Computed values

Task: estimate the GFN1-xTB (tight binding) result for In3AsP2 in Cmc21.
Answer: cell volume V (Z = 4) 648.9 Å³ and volume per atom 27.04 Å³

Q: What does DFT (LDA) give for In2Ga2AlSb5 in R3m?
A: The cell volume V (hexagonal axes) is 908.5 Å³ and the number of atoms in the cell is 30.

Task: estimate the DFT-PBEsol result for LiAg2SbSe4 in P-42m.
Answer: cell volume V 260.1 Å³, number of formula units Z 1 and volume per atom 32.52 Å³

Task: estimate the LAK result for Ba4Al2Ge2AsP in Pm.
Answer: cell volume V 345.5 Å³, number of atoms in the cell 10 and volume per atom 34.55 Å³

Q: What does rigid-ion Morse (force field) give for ZrSiO4 in P2?
A: The cell volume V is 306.4 Å³, the number of atoms in the cell is 18 and the volume per atom is 17.02 Å³.

Task: estimate the r²SCAN+D3(BJ)-ATM result for LiScTe2 in P-3m1.
Answer: cell volume V (4 atoms) 101.7 Å³

Task: estimate the DFT-r2SCAN result for CuHf2CS2 in P3m1.
Answer: cell volume V 94.20 Å³ and number of formula units Z 1

Task: estimate the PBE+D3(BJ) result for PbGeCl6 in P312.
Answer: cell volume V (Z = 1) 242.7 Å³ and volume per atom 30.34 Å³

Task: estimate the DFT-PBE result for ZrTi4N5 in I4/m.
Answer: cell volume V 203.4 Å³ and number of formula units Z 2

Task: estimate the DFT (LDA) result for InGaN2 in P-4m2.
Answer: cell volume V 51.95 Å³ and number of atoms in the cell 4

Q: What does r²SCAN+rVV10 give for K3LuCl6 in R-3?
A: The cell volume V (hexagonal axes) is 924.6 Å³ and the number of formula units Z is 3.

Task: estimate the DFT-r2SCAN result for GaAs in P4_2/mnm.
Answer: cell volume V (8 atoms) 192.1 Å³ and volume per atom 24.01 Å³

Q: What does r²SCAN+D3(BJ) give for WTiSe4 in Pmma?
A: The cell volume V is 254.7 Å³, the number of atoms in the cell is 12 and the volume per atom is 21.22 Å³.

Q: What does DFT-r2SCAN give for ZrLi in P4/nmm?
A: The cell volume V (Z = 2) is 87.65 Å³ and the volume per atom is 21.91 Å³.

Task: estimate the DFT-r2SCAN result for Cr2Fe in Fmmm.
Answer: cell volume V 135.2 Å³ and number of formula units Z 4

Task: estimate the PET-OMAD-S+D3(BJ) (machine-learned potential) result for PtS2 in P-3m1.
Answer: cell volume V (Z = 1) 48.28 Å³